Computed values

formula; space group; theory; result
Ga3ZnCoGd; Cmcm; r2SCAN+rVV10; "largest site-resolved magnetic moment 7.10 μB; saturation magnetization 0.00 T; absolute spin polarisation at the Fermi level 0.0 %; energy advantage of parallel spin alignment over the best alternative arrangement -14 meV per magnetic atom"
GdHSe; P-6m2; r2SCAN; "largest site-resolved magnetic moment 6.86 μB; saturation magnetization 0.00 T; energy advantage of parallel spin alignment over the best alternative arrangement -4 meV per magnetic atom"
Ga3Sc5; R-3m; r2SCAN; "largest site-resolved magnetic moment 0.49 μB; saturation magnetization 0.13 T; absolute spin polarisation at the Fermi level 59 %; energy advantage of parallel spin alignment over the best alternative arrangement 7 meV per magnetic atom"